Computed values

| Compound | Space group | Functional | Remark | Result |
|---|---|---|---|---|
| cubic TiCuAl6 | Fm-3m, no. 225 | TM | - | unit cell volume (32 atoms) 478.2 Å³ |
| monoclinic Au8Zn2Ga | C2/m, no. 12 | DFT-PBEsol | - | volume of the conventional unit cell (Z = 2) 359.6 Å³ |
| tetragonal La2AgZnSb4 | P-4m2, no. 115 | DFT (r2SCAN) | - | unit cell volume 213.4 Å³; number of atoms in the cell 8 |
| hexagonal ZnTiV2N2 | P63/mmc, no. 194 | DFT (r2SCAN) | - | unit cell volume (Z = 2) 131.9 Å³ |
| orthorhombic LaYAl2 | Amm2, no. 38 | optPBE-vdW | - | cell volume 222.2 Å³; number of formula units Z 2; volume per atom 27.78 Å³ |
| monoclinic Sm2Mn3Sb4S12 | C2/m, no. 12 | r2SCAN+D3 | D3 may have made this false | unit cell volume (42 atoms) 902.6 Å³ |
| strontium carbide-II | - | DFT (LDA) | - | cell volume (12 atoms) 216.2 Å³ |
| rock-salt lead telluride | Fm-3m, no. 225 | rSCAN | - | cell volume 278.8 Å³; number of formula units Z 4; volume per atom 34.85 Å³ |
| orthorhombic GaAlNP | Pmc21, no. 26 | MACE-MPA-0 (machine-learned potential) | - | volume of the unit cell 123.5 Å³; number of formula units Z 2 |
| tetragonal GaAl2As3 | I-4m2, no. 119 | GFN1-xTB (tight binding) | - | unit cell volume (Z = 2) 269.2 Å³; volume per atom 22.44 Å³ |
| rhombohedral InZrTe2 | R3m, no. 160 | r2SCAN+rVV10 | - | unit-cell volume (hexagonal axes) 349.8 Å³; number of atoms in the cell 12; volume per atom 29.15 Å³ |
| tetragonal BaPtSnGe2 | I4mm, no. 107 | MACE-MPA-0 (machine-learned potential) | - | cell volume V (Z = 2) 241.1 Å³ |
| MgZnHg2SeTe3 | Pmm2 | DFT (r2SCAN) | - | unit cell volume (8 atoms) 252.6 Å³ |
| trigonal YLuAl2O6 | P-3m1, no. 164 | DFT-PBE | - | unit cell volume (10 atoms) 116.2 Å³; volume per atom 11.62 Å³ |
| ferroelectric LiTaO3 | R3c | DFT-PBE | - | volume of the unit cell (hexagonal axes, Z = 6) 325.0 Å³ |
| triclinic BiInNbTe5 | P1, no. 1 | r2SCAN+rVV10 | - | volume of the conventional unit cell 2120 Å³; number of formula units Z 8; volume per atom 33.12 Å³ |